DFT results

Crystal & Space group & Functional & Conventional cell volume [Å³] & Number of atoms in the cell & Volume per atom [Å³] \\
\hline
Zn$_2$Sn$_2$AsP$_2$Sb & P1 & SevenNet-0 (machine-learned potential) & 207.2 & 8 & 25.90 \\